Calculated properties

r²SCAN+rVV10 run on LiSn3I8 (R-3m) finished: resistivity times mean free path along worst axis = 58.9 ×10⁻¹⁶ Ω m²
r2SCAN meta-GGA run on CaNi2Cu3 (P6/mmm) finished: resistivity times mean free path along worst axis = 13.0 ×10⁻¹⁶ Ω m²